compound	space group	theory	result
La8Ga2Bi	C2/m	DFT-r2SCAN	worst-axis ρ0λ 33.7 ×10⁻¹⁶ Ω m²
CaRh2In2	P4/mbm	DFT-r2SCAN	worst-axis ρ0λ 19.8 ×10⁻¹⁶ Ω m²
NbV4Ga	Cmmm	DFT-r2SCAN	worst-axis ρ0λ 24.0 ×10⁻¹⁶ Ω m²
Ba3IrPt	R-3m	r²SCAN+rVV10	worst-axis ρ0λ 207 ×10⁻¹⁶ Ω m²; degree of transport spin polarisation -6 %
ScSi3	Cmcm	DFT-r2SCAN	worst-axis ρ0λ 27.7 ×10⁻¹⁶ Ω m²
CuPdSe2	P-1	DFT-r2SCAN	worst-axis ρ0λ 80.8 ×10⁻¹⁶ Ω m²
Nb6PdSn	Cmmm	DFT-r2SCAN	worst-axis ρ0λ 17.1 ×10⁻¹⁶ Ω m²
Cr2V4S9	C2/c	DFT-r2SCAN	worst-axis ρ0λ 150 ×10⁻¹⁶ Ω m²; degree of transport spin polarisation 100 %
Y3VPt12	P4/mmm	DFT-r2SCAN	worst-axis ρ0λ 29.5 ×10⁻¹⁶ Ω m²; degree of transport spin polarisation -5 %
CaPdPtIn5	Imm2	DFT-r2SCAN	worst-axis ρ0λ 22.6 ×10⁻¹⁶ Ω m²
PdAlTe4	C2/m	r²SCAN+rVV10	worst-axis ρ0λ 36.4 ×10⁻¹⁶ Ω m²
SrNi2Rh	R-3m	DFT-r2SCAN	worst-axis ρ0λ 101 ×10⁻¹⁶ Ω m²; degree of transport spin polarisation 55 %
La5Pd2Ga	I4/mcm	DFT-r2SCAN	worst-axis ρ0λ 52.5 ×10⁻¹⁶ Ω m²
BaCa2Au2	Cmc2_1	DFT-r2SCAN	worst-axis ρ0λ 34.3 ×10⁻¹⁶ Ω m²
Ca5Au4Ga	P4/mmm	DFT-r2SCAN	worst-axis ρ0λ 19.1 ×10⁻¹⁶ Ω m²
Y3Pd4Si4	Immm	DFT-r2SCAN	worst-axis ρ0λ 24.2 ×10⁻¹⁶ Ω m²
Mg4CoZn	I4/mcm	DFT-r2SCAN	worst-axis ρ0λ 31.5 ×10⁻¹⁶ Ω m²
Sc5Ag4Au	P4/mmm	DFT-r2SCAN	worst-axis ρ0λ 12.9 ×10⁻¹⁶ Ω m²
PdAuZn6	P4/mmm	DFT-r2SCAN	worst-axis ρ0λ 13.4 ×10⁻¹⁶ Ω m²
RuPd4Al5	P4/mmm	DFT-r2SCAN	worst-axis ρ0λ 22.0 ×10⁻¹⁶ Ω m²
YZnIn6	P4/mmm	DFT-r2SCAN	worst-axis ρ0λ 12.4 ×10⁻¹⁶ Ω m²
NbZn13	C2/m	DFT-r2SCAN	worst-axis ρ0λ 42.3 ×10⁻¹⁶ Ω m²
FePtO4	I41md	r²SCAN+U	worst-axis ρ0λ 116 ×10⁻¹⁶ Ω m²; degree of transport spin polarisation -99 %
HfPd	Cmcm	DFT-r2SCAN	worst-axis ρ0λ 18.7 ×10⁻¹⁶ Ω m²
MoAs2	C2/m	DFT-r2SCAN	worst-axis ρ0λ 47.0 ×10⁻¹⁶ Ω m²
MgPt4Al3	Pmma	DFT-r2SCAN	worst-axis ρ0λ 21.2 ×10⁻¹⁶ Ω m²
NiAl6	Cmcm	DFT-r2SCAN	worst-axis ρ0λ 13.9 ×10⁻¹⁶ Ω m²
P	Imma	DFT-r2SCAN	worst-axis ρ0λ 92.8 ×10⁻¹⁶ Ω m²
Ca2Cu3Si	P6_3/mmc	DFT-r2SCAN	worst-axis ρ0λ 20.1 ×10⁻¹⁶ Ω m²
Y6GaSi2	Immm	DFT-r2SCAN	worst-axis ρ0λ 79.9 ×10⁻¹⁶ Ω m²
Ba2CaZn3Ge4	P-4m2	DFT-r2SCAN	worst-axis ρ0λ 191 ×10⁻¹⁶ Ω m²
Mg2Ti4CN	P-3m1	DFT-r2SCAN	worst-axis ρ0λ 42.3 ×10⁻¹⁶ Ω m²